Calculations on Ba₃PtBi₃ in C2/m with r2SCAN+rVV10 yield a resistivity × MFP, worst axis of 138 ×10⁻¹⁶ Ω m².
Calculations on Tc₅Si₃ in I4/mcm with r2SCAN yield a resistivity × MFP, worst axis of 18.4 ×10⁻¹⁶ Ω m².